DFT results

Compound, Space group, Functional, Magnetic moment [μB per formula unit]
Ti2NbO5, Pc, r²SCAN+U, 0.00